DFT results

[optPBE-vdW] ScSbS in P4/nmm (remark: doubtful: the k-mesh, or the interpolation on it, may be too coarse): DOS near E_F (about ±0.2 eV) = 0.066 states/eV per atom
[HISS] NiRh₂Ru₇ in P3m1: DOS near E_F (about ±0.2 eV) = 0.653 states/eV per atom
[hybrid DFT (HSE06)] WMoCrC3 in P3m1, (11-20) surface, 7.1 Å film: DOS near E_F (about ±0.2 eV) = 0.305 states/eV per atom
[hybrid DFT (HSE06)] Ta₂HfN in P4/nmm: DOS near E_F (about ±0.2 eV) = 0.447 states/eV per atom, G_VRH = 92.50 GPa, Hill Young's modulus E_H = 244.5 GPa, second-order elastic constant C11 = 302.5 GPa, second-order elastic constant C12 = 187.7 GPa, second-order elastic constant C13 = 174.2 GPa
[WC] RuAg in P4/mmm: DOS near E_F (about ±0.2 eV) = 1.396 states/eV per atom, Fermi velocity averaged over the Fermi surface = 3.672 10⁵ m/s
[hybrid DFT (HSE06)] CuAgBr₆ in R3̄ (remark: doubtful: a missing or small moment may come from starting with too little spin, or none): DOS near E_F (about ±0.2 eV) = 0.559 states/eV per atom
[vdW-DF] Ti₅Sc in P6̄2m, constrained to the ScHf₅ lattice: DOS near E_F (about ±0.2 eV) = 1.601 states/eV per atom
[DFT (LDA)] AlMoNbTi in P4mm, +5.4% [001]/[110] shear strain: DOS near E_F (about ±0.2 eV) = 0.472 states/eV per atom, Fermi velocity averaged over the Fermi surface = 3.044 10⁵ m/s, E_strained − E_unstrained = 11.47 meV per atom, shear stress component = 4.271 GPa
[DFT (PBEsol)] CoFeSi in P6₃/mmc: DOS near E_F (about ±0.2 eV) = 1.043 states/eV per atom, electron spin polarization in an energy window around E_F = -43.55 %, highest spin magnetic moment among all atomic sites = 1.885 μB
[DFT (r2SCAN)] Mn2Pd3Ni in C2/m, -1.6% uniaxial strain along [010]: DOS near E_F (about ±0.2 eV) = 0.564 states/eV per atom, electron spin polarization in an energy window around E_F = -50.15 %, highest spin magnetic moment among all atomic sites = 4.077 μB
[DFT (PBEsol)] PdCa₃, slab cut parallel to the (010) plane, approximately 10 Å thick, with Ba on the outermost Ca sites: DOS near E_F (about ±0.2 eV) = 0.830 states/eV per atom
[r2SCAN+D3(BJ)-ATM] ZnCu₂Sc₃ in P4/mmm, under uniaxial strain of -0.5% in the [110] direction: DOS near E_F (about ±0.2 eV) = 0.623 states/eV per atom, E_strained − E_unstrained = 0.134 meV per atom, uniaxial stress (+ tensile, − compressive) = -0.647 GPa